Compound  Symmetry  System  Method  Theoretical bandgap energy [eV]
rhombohedral Be2F8MoTl  R-3  -  DFT-HSE06  4.61
tetragonal AgEuFS  P4/nmm  -  DFT-PBEsol  0.00
orthorhombic Np2Rb2Se5  Cmce  -  r²SCAN+rVV10  0.00
rhombohedral GaIn3N4  R-3m  under 2.5 GPa pressure  SCAN0  2.46